compound  space group  functional  energy separation ΔE to the next valence band [eV]
cubic Fr₂LiIr(CN)₆  Fm3̄m  r2SCAN meta-GGA  0.00
cubic Rb₂KLuCl₆  Fm3̄m  r2SCAN+rVV10  0.00
rhombohedral SrBi₂PtO₆  R3  r2SCAN meta-GGA  0.42
trigonal RbSrLaBr₆  P3̄1c  r2SCAN+rVV10  0.00
tetragonal K₄Mg₃F₁₀  I4/mmm  r2SCAN meta-GGA  0.00
trigonal RbDyGeBr₆  P312  r2SCAN+rVV10  0.90
orthorhombic LiTmSiO₄  Pnma  r2SCAN meta-GGA  0.00
monoclinic GaHfF₅  C2/c  r2SCAN meta-GGA  0.57
orthorhombic SbO₂ (antimony(III,V) oxide)  Pna2₁  r2SCAN meta-GGA  0.00
trigonal Mg₃Nb₆O₁₁  P3̄m1  r2SCAN meta-GGA  0.00
LaAg2BiO2S2  P4mm  r2SCAN meta-GGA  0.00
trigonal CsScSnCl₆  P312  r2SCAN+rVV10  1.47
monoclinic Sn₂P₂Se₆ (tin selenohypodiphosphate)  Pc  r2SCAN+rVV10  0.00
Ba4OF6  P63mc  r2SCAN meta-GGA  0.00
hexagonal MoTeS  P6₃mc  r2SCAN+rVV10  0.06
monoclinic K₃Sr₂PaO₆  C2/m  r2SCAN meta-GGA  0.00
CsLiCu2I4  I222  r2SCAN+rVV10  0.55
cubic Rb₂InNpO₆  Fm3̄m  r2SCAN meta-GGA  0.00
cubic LiHfIrSi  F4̄3m  r2SCAN meta-GGA  0.00
tetragonal Fr₂ZnF₄  I4/mmm  r2SCAN meta-GGA  0.16
orthorhombic MgTeO₄  Cmmm  r2SCAN meta-GGA  0.69
rhombohedral Li₃PaBr₈  R3̄m  r2SCAN+rVV10  0.01
orthorhombic BiAl₂SbO₈  Cmmm  r2SCAN meta-GGA  0.54
double perovskite Cs₂KInF₆  -  r2SCAN meta-GGA  0.00
tetragonal CuAlSiSe₄  I4̄  r2SCAN meta-GGA  0.00
hexagonal SrCaP₂  P6̄2m  r2SCAN+rVV10  0.00
orthorhombic Ba₃AlAs₃  Cmce  r2SCAN+rVV10  0.00
hexagonal Rb₃P (rubidium phosphide)  P6₃/mmc  r2SCAN+rVV10  0.00
rhombohedral CaMgSe₂  R3m  r2SCAN meta-GGA  0.18
orthorhombic Sr₂Ta₂O₇ (strontium pyrotantalate)  Cmc2₁  r2SCAN meta-GGA  0.01
orthorhombic RbYZnSe₃  Cmcm  r2SCAN+rVV10  0.04
rhombohedral Mg₂InNbO₆  R3  r2SCAN meta-GGA  0.00